Simulation summary

## BiInSe2 (bismuth indium selenide) (R-3m)
DFT-r2SCAN results
cell volume (hexagonal axes, Z = 3): 344.8 Å³
volume per atom: 28.73 Å³

## Mg3N2 (magnesium nitride) (P-3m1)
BLYP results
unit-cell volume (Z = 1): 59.80 Å³

## ZrHf3O8 (zirconium hafnium oxide) (Cmmm)
MACE-MPA-0 (machine-learned potential) results
cell volume (24 atoms): 309.3 Å³

## Ta3FeB8 (tantalum iron boride) (P6/mmm)
DFT-PBE results
cell volume: 104.4 Å³
number of atoms in the cell: 12

## NaLaFeH6 (F-43m)
DFT-r2SCAN results
cell volume V (Z = 4): 357.1 Å³

## Zn2Ge2As3P (C2)
DFT-r2SCAN results
unit cell volume: 349.3 Å³
number of formula units Z: 2

## YbNi2Si2 (I4/mmm)
MACE-MPA-0 (machine-learned potential) results
volume of the conventional unit cell (10 atoms): 152.0 Å³
volume per atom: 15.20 Å³

## Ba3In2O6 (barium indium oxide) (I4/mmm)
DFT-HSE06 results
volume of the conventional unit cell: 380.4 Å³
number of formula units Z: 2
volume per atom: 17.29 Å³